Zn(NO2)F3 in P63/m, No. 176
functional: r2SCAN+rVV10
magnetic moment: 0.00 μB per formula unit

lanthanum silver telluride (LaAgTe2) in P-421m, No. 113
functional: r2SCAN+rVV10
magnetic moment per formula unit: 0.00 μB

SrCaCr2P2 in P4mm
functional: DFT-r2SCAN
total spin moment: 0.00 μB per formula unit

Ba2CeNbO6 in I4/m
functional: r2SCAN+U
total magnetic moment: 1.0 μB per formula unit

strontium copper tungsten oxide (Sr2CuWO6) in C2/m, No. 12
functional: DFT-r2SCAN
net magnetic moment: 0.00 μB per formula unit

Rh3Ni4 intermetallic in I4/mmm, No. 139
functional: DFT-PBEsol
net moment per formula unit: 3.40 μB

FeTe3O7Br in P21/c, No. 14
functional: r2SCAN+U
total spin moment per formula unit: 0.00 μB

LaVI5O16 in P21/c
functional: DFT (LDA)
net magnetic moment: 1.00 μB/formula unit

manganese titanium sulfide (MnTi4S8) in C2/m, No. 12
functional: DFT-r2SCAN
total spin moment per formula unit: 3.2 μB

UPt5Al2 intermetallic in I4/mmm, No. 139
functional: HISS
remark: another spin order may be lower
net moment: 2.03 μB/formula unit

LaTiRh intermetallic in P4/nmm, No. 129
functional: DFT-r2SCAN
net magnetic moment: 0.00 μB/formula unit

ZrCo4Pt intermetallic in F-43m, No. 216
functional: DFT-r2SCAN
net magnetic moment: 6.73 μB/formula unit

monoclinic CuO in C2/c
functional: r2SCAN+D4
remark: in its own antiferromagnetic order
M_tot per f.u.: 0.00 μ_B

cerium scandium silicide (CeScSi) in I4/mmm, No. 139
functional: DFT-PBEsol
net magnetic moment: 1.06 μB/formula unit

MgZr2O5 in Cmcm
functional: DFT-r2SCAN
net moment: 0.00 μB/formula unit

CoRuAlSi in P4mm
functional: DFT-r2SCAN
remark: the magnetic order is undecided
magnetic moment: 0.5 μB per formula unit

W3SiN6 in P31m, No. 157
functional: DFT-r2SCAN
magnetic moment: 0.00 μB/formula unit

Na2Cu5Si4O14 in P-1, No. 2
functional: r2SCAN+U
magnetic moment: 0.00 μB/formula unit

barium yttrium manganese oxide (BaY2MnO5) in Pnma, No. 62
functional: r2SCAN+U
total magnetic moment: 0.00 μB per formula unit

Ti2V2Au6N3 in R-3m
functional: DFT-r2SCAN
total magnetization: 0.00 μB per formula unit

beta-CaB4O7
functional: DFT-r2SCAN
M_tot per f.u.: 0.00 μ_B

ZrMo2Al4 intermetallic in I4/mmm, No. 139
functional: DFT-r2SCAN
magnetic moment: 0.00 μB per formula unit

MnPdPt3Ni3 intermetallic in P4mm, No. 99
functional: PW91
remark: another spin order may be lower
magnetic moment per formula unit: 5.32 μB

MnFe5Ga4 in P4/mmm
functional: DFT (LDA)
remark: another spin order may be lower
total magnetic moment per formula unit: 3.75 μB

BaFeO2F in P4/mmm
functional: DFT-r2SCAN
total spin moment per formula unit: 0.00 μB

CaBC5 in Amm2, No. 38
functional: DFT-r2SCAN
total magnetization: 0.00 μB per formula unit

Ti2ZrCoRh2 in I4mm
functional: DFT-HSE06
total magnetization: 0.37 μB per formula unit

chromium oxide (CrO2) in P-31m, No. 162
functional: r2SCAN+U
net magnetic moment: 2.00 μB/formula unit

CdZnSeS in Pmm2, No. 25
functional: DFT-HSE06
total spin moment: 0.00 μB/formula unit

Mn2NiAl3 intermetallic in P4/mmm, No. 123
functional: DFT-r2SCAN
total magnetic moment: 0.00 μB per formula unit

neighborite (NaMgF3)
functional: DFT-PBE
net magnetic moment: 0.00 μB per formula unit

SrHg5 intermetallic in C2/m, No. 12
functional: DFT-r2SCAN
total magnetic moment: 0.00 μB/formula unit